Calculated properties

With HSE, we obtain for Ti(i) in trigonal Ti2SnO6 (P-31m) a transition level ε(3+/4+) measured from the VBM of 3.34 eV and a transition level ε(3+/4+) measured down from the CBM of 0.13 eV.

With r²SCAN, we obtain for Sc4Ni2PdIn (R-3m) an avg. Bader vol. (Sc) of 11.4 Å3, an avg. Bader vol. (Ni) of 22.1 Å3, an avg. Bader vol. (Pd) of 26.5 Å3 and an avg. Bader vol. (In) of 26.8 Å3.